formula & symmetry & system & method & remark & result \\
\hline
rhombohedral Sc$_{2}$OH$_{4}$ & R3m, No. 160 & - & DFT-r2SCAN & - & D$_{calc}$ 3.17 g/cm^3; energy above the lowest-energy combination of other phases 80 meV/atom; atomization energy per atom 4.19 eV per atom \\
SrAu2 & P6/mmm & on the lattice of BaAu2 & DFT-r2SCAN & - & θ$_{D}$ from the mean sound velocity 122.7 K \\
monoclinic BiCo$_{3}$O$_{8}$ & C2/m, No. 12 & - & r²SCAN+U & - & energy above the convex hull 196 meV/atom; D$_{calc}$ 6.09 g/cm^3; formation energy per atom including spin-orbit coupling -0.830 eV per atom \\
monoclinic C$_{4}$H$_{10}$CuN$_{2}$O$_{4}$ & C2/m, No. 12 & - & r²SCAN+rVV10 & - & CBM effective mass 27.00 mₑ \\
orthorhombic CuInPuS$_{3}$ & Cmcm, No. 63 & - & r²SCAN shifted to the HSE06 gap & - & refractive index at 589 nm for light polarized along a 3.07; refractive index at 589 nm for light polarized along b 2.98; index of refraction for c-polarized light (589 nm) 2.27 \\
tetragonal LiNi$_{6}$O$_{6}$F & I4/mmm, No. 139 & - & r²SCAN+U & - & energy above the convex hull 30 meV/atom; D$_{calc}$ 6.20 g/cm^3 \\
rhombohedral Ga$_{3}$O$_{3}$(AsO$_{4}$) & R3m, No. 160 & - & r²SCAN+rVV10 & - & theoretical E$_{g}$ 3.35 eV \\
rhombohedral TlScIn$_{2}$Cl$_{6}$ & R$\bar{3}$, No. 148 & - & r²SCAN+rVV10 & - & electric field gradient V$_{zz}$ at In -3.59 ×10²¹ V/m²; EFG asymmetry parameter η at the In site 0.00; magnitude of C$_{Q}$(In) 67.0 MHz; highest In NQR frequency 11.2 MHz; electric field gradient V$_{zz}$ at Cl 3.87 ×10²¹ V/m²; EFG asymmetry parameter η at the Cl site 0.99 \\
triclinic C$_{20}$H$_{26}$O$_{16}$Zn$_{2}$ & P$\bar{1}$, No. 2 & conduction electrons & HSE06 with spin–orbit coupling & - & peak τ-scaled power factor σS²/τ at 300 K 5.2 ×10¹⁰ W/(m K² s); peak τ-scaled power factor σS²/τ at 600 K 5.5 ×10¹⁰ W/(m K² s); peak τ-scaled power factor σS²/τ at 900 K 4.5 ×10¹⁰ W/(m K² s) \\
tetragonal Ba$_{2}$Sr$_{2}$P$_{2}$O & I4/mmm, No. 139 & conduction electrons & HSE06 with spin–orbit coupling & - & peak τ-scaled power factor σS²/τ at 300 K 2.8 ×10¹⁰ W/(m K² s); peak τ-scaled power factor σS²/τ at 600 K 7.4 ×10¹⁰ W/(m K² s); peak τ-scaled power factor σS²/τ at 900 K 13 ×10¹⁰ W/(m K² s) \\
SrYCuS3 & Pnma & at 600 K & DFT-r2SCAN & - & single-grain lattice thermal conductivity κ$_{l}$ (a axis, 100 nm grain) 0.86 W/(m·K); phonon thermal conductivity in the b direction inside one 100 nm grain 1.7 W/(m·K); single-grain lattice thermal conductivity κ$_{l}$ (c axis, 100 nm grain) 0.69 W/(m·K) \\
NaAlSi$_{2}$O$_{6}$ jadeite (11$\bar{1}$) & - & top layer NaO, then SiO, from the bulk band edges & DFT-HSE06 & - & E$_{vac}$ − E$_{CBM}$ 1.01 eV \\
rhombohedral K$_{4}$Ag$_{3}$SnF$_{14}$ & R$\bar{3}$m, No. 166 & - & DFT-r2SCAN & - & largest atom-resolved magnetic moment 0.48 μB; saturation magnetization 0.00 T; energy of the lowest non-ferromagnetic order relative to the ferromagnetic state -57 meV per magnetic atom \\
tetragonal SrNiPdGa$_{2}$ & I$\bar{4}$m2, No. 119 & - & DFT-r2SCAN & - & elastic modulus c$_{11}$ 97.5 GPa; elastic modulus c$_{12}$ 38.5 GPa; elastic modulus c$_{13}$ 65.2 GPa; elastic modulus c$_{33}$ 78.2 GPa; elastic modulus c$_{44}$ 30.2 GPa; elastic modulus c$_{66}$ 11.7 GPa \\
monoclinic RbCdMnBr$_{5}$ & C2/c, No. 15 & - & r²SCAN+U+rVV10 & - & hole effective mass m$_{h}$* at 7° from the (100) normal 2.3 mₑ; hole band mass in a direction inclined at 7° to [001] 8.4 mₑ; b-axis hole mass m$_{h}$,b 27 mₑ \\
monoclinic ZnMnIn$_{4}$S$_{8}$ & Cm, No. 8 & - & r²SCAN+rVV10 & - & magnitude of C$_{Q}$(Mn) 7.06 MHz; highest Mn NQR frequency 2.11 MHz \\
YIrF6 & R-3 & F vacancy & r²SCAN with HSE06 band edges & - & unpaired-spin count for q = +1 2; unpaired-spin count for q = 0 1; unpaired-spin count for q = -1 0.00 \\
Im-3 IrAs3(110) on P212121 BaSiO3(001) & - & - & r²SCAN+rVV10 with HSE06 band edges & - & valence band offset E$_{v}$(IrAs$_{3}$) − E$_{v}$(BaSiO$_{3}$) 3.69 eV; conduction band offset E$_{c}$(IrAs$_{3}$) − E$_{c}$(BaSiO$_{3}$) -2.04 eV \\
monoclinic Ca$_{2}$Sb$_{2}$S$_{5}$ & P2$_{1}$/c, No. 14 & Sb antisite on the S site (Sb$_{\mathrm{S}}$), Wyckoff position 4e at (0.12, 0.19, 0.06) & r²SCAN+rVV10 with HSE06 band edges & - & (+1/+2) thermodynamic transition level above the valence band edge 0.08 eV; (+1/+2) thermodynamic transition level below the conduction band edge 2.06 eV; (-1/0) thermodynamic transition level above the valence band edge 0.93 eV; (-1/0) thermodynamic transition level below the conduction band edge 1.21 eV \\
trigonal TiSi$_{3}$C$_{4}$ & P3m1, No. 156 & - & rSCAN & - & CBM effective mass 0.91 mₑ \\
monoclinic ordered In$_{0.2}$Al$_{0.8}$P & Cm, No. 8 & Se at the P position (Se$_{\mathrm{P}}$) (site 2 of 5), dopant: Se, 20% & DFT-PBEsol & - & theoretical largest E$_{g}$ near the Fermi energy 1.419 eV; theoretical ε(lowest unoccupied) − ε(highest occupied) 0.000 eV \\
film of aluminum(111) (Fm$\bar{3}$m) on zinc metagermanate (0001) (R$\bar{3}$) & - & - & r²SCAN+rVV10 & - & shortest interatomic distance across the interface 2.00 Å; dipole potential step across the interface 0.669 eV \\
orthorhombic Cd$_{5}$Cu & Cmmm, No. 65 & under an applied pressure of 4 GPa & DFT-PBEsol & - & theoretical E$_{g}$ 0.00 eV \\
crystalline W$_{3}$Ni/amorphous hafnium oxide stack, with 7 O/nm² at the interface & - & - & DFT-r2SCAN & a learned potential made the glass; this method failed its lab check & metal gate effective work function 4.642 eV \\